We ran r2SCAN meta-GGA on W3Mo4Cr (space group P4/mmm) and found that its tungsten 5d density of states at the Fermi energy per eV per tungsten atom is 0.39, its molybdenum 4d density of states at the Fermi energy per eV per molybdenum atom is 0.45 and its chromium 3d density of states at the Fermi energy per eV per chromium atom is 0.69.
When BaAl2S4 (barium thioaluminate) (space group Cccm) (absolute temperature 300 K) is calculated with r2SCAN+rVV10, the median heat-carrier speed in the least thermally conductive direction is 2.0 km/s and the κ-weighted median phonon lifetime for transport along the least conductive direction is 19 ps.
We ran r2SCAN meta-GGA on Cu3Ga (space group P63/mmc) and found that its energy of fluorine adsorption with the regularized-restored SCAN (r²SCAN) functional is -0.383 eV.
We ran r2SCAN with spin–orbit coupling on electrons in YBiO4 (space group P2/c) and found that its maximum S²σ/τ at 300 K is 2.6 ×10¹⁰ W/(m K² s), its maximum S²σ/τ at 600 K is 7.1 ×10¹⁰ W/(m K² s) and its maximum S²σ/τ at 900 K is 13 ×10¹⁰ W/(m K² s).